Calculated properties

When Pt6AuSn (Fm-3m) is calculated with r2SCAN, the magnetic moment is 0.00 μB/formula unit. When PdCoGaAl (P4mm) is calculated with PBEsol, the magnetic moment is 0.47 μB/formula unit. We ran r2SCAN on NASICON-type AgHf2(PO4)3 and found that its magnetic moment is 0.00 μB/formula unit. We ran revTPSS on MnZn3 (P63/mmc) and found that its magnetic moment is 3.29 μB/formula unit. We ran r2SCAN on TiZnGa2 (P42/mmc) and found that its magnetic moment is 0.00 μB/formula unit. We ran r2SCAN+rVV10 on LiGa3SnP4 (P3m1) and found that its magnetic moment is 0.00 μB/formula unit. We ran r2SCAN+U on Ba3UHf2O9 (P-3m1) and found that its magnetic moment is 2.00 μB/formula unit. We ran r2SCAN on RbCeNi2As2 (P-3m1) and found that its magnetic moment is 0.00 μB/formula unit. We ran r2SCAN on Sr2Zn3 (Immm) and found that its magnetic moment is 0.00 μB/formula unit. When Fe3Ru5 (P2/m) is calculated with HSE06 (remark: another spin order may be lower), the magnetic moment is 1.95 μB/formula unit. When NbCrCo2 (I4/mmm) is calculated with r2SCAN, the magnetic moment is 5.07 μB/formula unit. We ran r2SCAN on PdSnTe (R3) and found that its magnetic moment is 0.00 μB/formula unit. When CuAuO(SeO3) (P-1) is calculated with r2SCAN+rVV10, the magnetic moment is 0.00 μB/formula unit. We ran LDA on Pt5NiP (P4/mmm) and found that its magnetic moment is 0.00 μB/formula unit. When Y4Se3S (P4/mmm) is calculated with r2SCAN+rVV10, the magnetic moment is 0.00 μB/formula unit. We ran r2SCAN on SnTa3O6 (P63) and found that its magnetic moment is 0.00 μB/formula unit.